Simulation summary

[DFT-r2SCAN] Sc2InAl in Cmmm: interband part of Im ε(ω) at a photon energy of 3 eV = 15, interband part of Im ε(ω) at a photon energy of 5 eV = 11
[DFT-r2SCAN] Sr2Cu6P3 in P-62m: interband part of Im ε(ω) at a photon energy of 0.5 eV = 9.5, interband part of Im ε(ω) at a photon energy of 0.75 eV = 12, interband part of Im ε(ω) at a photon energy of 1 eV = 11, interband part of Im ε(ω) at a photon energy of 1.25 eV = 12, interband part of Im ε(ω) at a photon energy of 1.5 eV = 13, interband part of Im ε(ω) at a photon energy of 2 eV = 14